| formula | symmetry | functional | birefringence at 589 nm (if below the direct band gap) | sub-direct-gap refractive index n(589 nm) |
|---|---|---|---|---|
| monoclinic SnSbSF$_{3}$ | No. 6 | r2SCAN with independent particles and HSE06's gap, at 589 nm | 0.402 | 2.18 |